DFT results

According to r2SCAN+rVV10, AgMg(110) on top of caesium chloride-structured RuSi(110) has a W_sep of 2.48 J/m^2, a work of adhesion (lesser of the work of separation and twice the metal surface energy) of 2.18 J/m^2, a Young contact angle θY of 0 degrees and an interface distance d_int of 2.35 Å.
At the r2SCAN with HSE06 band edges level, an O(F) center in Li2HfF6 in P-31m, no. 162 (optimal growth conditions for forming the defect) shows a formation energy with the Fermi level at midgap of 1.54 eV.
At the r²SCAN level, NiPt2Zn4 in R-3m, no. 166 shows an interband contribution to ε2 at 3 eV of 10 and an interband contribution to ε2 at 5 eV of 5.7.
According to PBEsol, Mg2CdSc6In3 in C2/m, no. 12 (+2.4% (100) biaxial strain, out-of-plane dimension fixed) has a minimum optical phonon frequency ω_min at the Γ point (imaginary modes negative) of 53.94 1/cm.
According to PBEsol, a (100) slab of CaMgPt2Al in I-4m2, no. 119 (film thickness 6.1 Å) (remark: doubtful) has a WF of 3.9 eV.
At the r²SCAN level, BaO in I41md, no. 109 shows a mass per unit volume of 6.26 g/cm³ and an atomisation energy per atom of 5.05 eV/atom. Measurements on BaO (Fm-3m) find a cohesive energy of 5.09 eV per atom. Measurements on BaO (rock salt, Fm-3m) find a density of 5.992 g/cm³ (298 K, X-ray density).
At the r²SCAN level, NbNi6Ga in P4/mmm, no. 123 shows a mean Nb Bader volume of 11.9 Å³, a mean Ni Bader volume of 11.5 Å³ and a mean Ga Bader volume of 11.3 Å³.
According to r2SCAN+rVV10, Ba2Cu2SbP in P-6m2 has a Re εr at 633 nm wavelength of 9.7 and a dielectric loss factor ε″ at 633 nm wavelength of 10.
At the PBEsol level, Cu2SiSe4 in I-42m (+0.8% biaxial strain in the (110) plane) shows an average volume per atom of 21 Å³/atom.
According to r²SCAN, SrNiAuGa2 in P4/nmm has a reflectivity at 450 nm of 58 %, a reflectivity at 550 nm of 60 %, a reflectivity at 633 nm of 69 % and a reflectivity at 650 nm of 69 %.
At the r2SCAN with HSE06 band edges level, Co on Cu's site in Cu2TiTe3 in C2/m (site 4i at 0.05 0 0.15, in the growth that favours it most) shows a formation energy with the Fermi level at midgap of 0.13 eV.
At the LDA level, Sr3Ta2O8 in R-3m, no. 166 shows a theoretical lowest direct bandgap of 4.010 eV.
According to r2SCAN + SOC, conduction-band electrons in LaNbO4 in P2/c, no. 13 has a S (600 K, doping 1e+18 cm⁻³) of -736 μV/K, a S (600 K, doping 1e+19 cm⁻³) of -538 μV/K, a S (600 K, doping 1e+20 cm⁻³) of -341 μV/K and a S (600 K, doping 1e+21 cm⁻³) of -160 μV/K.
According to RPBE, a (10-11) slab of MoSn2 in P6222, no. 180 has a ΔE_ads of undissociated N2 at the RPBE level of -0.44 eV.
According to r²SCAN, Ca2Pt4AlSn3 in P-4m2, no. 115 has an absolute value of the nuclear quadrupole coupling constant of aluminum of 2.84 MHz and a position of the highest-frequency peak in the aluminum NQR spectrum of 0.852 MHz.
According to r²SCAN, Sc5Au2 in Ibam, no. 72 has an average partial charge on scandium by Bader partitioning of 1.34 e and an average partial charge on gold by Bader partitioning of -3.35 e.